Simulation summary

At the r2SCAN meta-GGA level, MoRh₂Zn₂ (Cmmm, no. 65) shows a conventional cell volume (10 atoms) of 145.6 Å³. According to HSE06+D3, H₃OBr (R3m, no. 160) has a conventional cell volume (hexagonal axes) of 205.6 Å³ and a number of formula units Z of 3. According to r2SCAN+rVV10, Na₂BrCl₅ (R3̄m, no. 166) has a unit cell volume (hexagonal axes) of 587.8 Å³ and a number of formula units Z of 3. According to HSE06+D3(BJ), SnF4 (C2/c) has a volume of the conventional unit cell (20 atoms) of 221.1 Å³. At the r2SCAN meta-GGA level, ordered Hf₀.₂₅Zr₀.₂₅Ti₀.₅GeSi (C2, no. 5) shows a unit cell volume of 385.0 Å³ and a number of atoms in the cell of 24. According to GGA-PBEsol, ordered GaSb₀.₅As₀.₅ (C2/m, no. 12) has a cell volume V (16 atoms) of 413.3 Å³ and a volume per atom of 25.83 Å³. According to PET-OMATPES (a learned potential that was trained on r2SCAN), at its own relaxed structure and not DFT's, fluorite-type SrCl2 (Fm-3m) has a volume of the conventional unit cell (Z = 4) of 342.6 Å³ and a volume per atom of 28.55 Å³. At the r2SCAN meta-GGA level, MgCu3S2TeSe (Pm) shows a volume of the unit cell (8 atoms) of 168.6 Å³. According to r2SCAN meta-GGA, MgCd3Te4 (P-43m) has a volume of the unit cell of 279.0 Å³, a number of formula units Z of 1 and a volume per atom of 34.87 Å³. According to GGA-PBEsol, Mn2Fe2Co (Cm) has a volume of the conventional unit cell of 101.3 Å³ and a number of formula units Z of 2. At the PET-MAD-S 1.6+D3(BJ) (machine-learned potential) level, MgAg2SiTeS3 (Cm) shows a unit cell volume (16 atoms) of 369.7 Å³ and a volume per atom of 23.10 Å³. According to rev-vdW-DF2, Sn₃PtSe₈ (P3̄m1, no. 164) has a cell volume (Z = 1) of 296.2 Å³. According to PET-OMAD-S (machine-learned potential), KLiTlAs (R3m, no. 160) has a volume of the conventional unit cell (hexagonal axes) of 328.9 Å³ and a number of formula units Z of 3. At the r2SCAN meta-GGA level, Ba₂Zn₁₅Al₂ (R3̄m, no. 166) shows a unit cell volume (hexagonal axes) of 999.2 Å³ and a number of atoms in the cell of 57. At the PET-OMat-S (machine-learned potential) level, AgCu₄Al₅ (C2/m, no. 12) shows a unit cell volume (20 atoms) of 295.8 Å³ and a volume per atom of 14.79 Å³. According to r2SCAN+rVV10, DyCuGe (P63mc) has a unit cell volume of 110.5 Å³ and a number of atoms in the cell of 6. According to r2SCAN meta-GGA, infinite-layer CaFeO₂ (P4/mmm, no. 123) has a volume of the conventional unit cell of 47.70 Å³ and a number of atoms in the cell of 4. At the rev-vdW-DF2 level, 3R-tungsten(IV) sulfide (R3m, no. 160) shows a unit cell volume (hexagonal axes, 9 atoms) of 161.2 Å³ and a volume per atom of 17.92 Å³. At the r2SCAN+U level, Rh₂Th₂O₇ (Fd3̄m, no. 227) shows a unit-cell volume (Z = 8) of 1143 Å³. According to r2SCAN+rVV10, Na₂Tl₄Sr₉O₁₂ (C2/m, no. 12) has a conventional cell volume of 986.0 Å³ and a number of atoms in the cell of 54. At the r2SCAN meta-GGA level, olivine-type Mg₂SnS₄ shows a volume of the conventional unit cell of 612.4 Å³ and a number of atoms in the cell of 28. According to GGA-PBE, LaNi₂Ge₂ (I4/mmm, no. 139) has a volume of the unit cell (Z = 2) of 176.4 Å³. According to GGA-PBEsol, Ti₂AlN (P6₃/mmc, no. 194) has a volume of the conventional unit cell (8 atoms) of 103.0 Å³. According to r2SCAN meta-GGA, Zr₂Nb₄Ge₃C₃ (C2/c, no. 15) has a volume of the unit cell of 719.5 Å³ and a number of formula units Z of 4.